DFT results

[DFT-LDA] Au2In3Sn (P-4m2): unit cell volume = 138.1 Å³, number of atoms in the cell = 6
[HSEsol] Al3TeSeS (P-1): unit cell volume (12 atoms) = 320.9 Å³
[HSE06 hybrid DFT] ordered Hf0.5Zr0.5WSi (Fmm2): unit cell volume (24 atoms) = 387.0 Å³
[r2SCAN meta-GGA] Mg2Ni5B2As (P4/mbm): unit cell volume = 220.4 Å³, number of formula units Z = 2
[DFT (PBE)] rocksalt burnt lime: unit cell volume = 112.7 Å³, number of formula units Z = 4
[DFT (PBEsol)] ordered Zn0.5Cd0.5Se2 (P21/c): unit cell volume = 264.9 Å³, number of atoms in the cell = 12
[mBEEF] Ti4RhPd (P4/mmm): unit cell volume (Z = 1) = 92.69 Å³
[rigid-ion Morse (force field)] MgZnO2 (R3m): unit cell volume (hexagonal axes) = 285.1 Å³, number of formula units Z = 6
[r2SCAN meta-GGA] RbSnBi (P63mc): unit cell volume (6 atoms) = 247.0 Å³, volume per atom = 41.17 Å³
[WC] Sc6Al2CO (Fm-3m): unit cell volume = 681.7 Å³, number of atoms in the cell = 40
[DFT (PBEsol)] high-temperature clinoenstatite (magnesium metasilicate) (C2/c): unit cell volume = 432.9 Å³, number of atoms in the cell = 40
[r2SCAN+D3(BJ)] ReF6 (R-3): unit cell volume (hexagonal axes) = 294.1 Å³, number of formula units Z = 3
[DFT-LDA] half-Heusler TaRhSn: unit cell volume = 224.8 Å³, number of formula units Z = 4
[PET-OMat-S (machine-learned potential)] neptunium (Np) (Im-3m): unit cell volume = 36.30 Å³, number of atoms in the cell = 2
[DFT-LDA] fcc elemental lead: unit cell volume (4 atoms) = 115.7 Å³, volume per atom = 28.92 Å³
[DFT (PBEsol)] Mg2Au4SeS7 (P1): unit cell volume = 268.5 Å³, number of formula units Z = 1, volume per atom = 19.18 Å³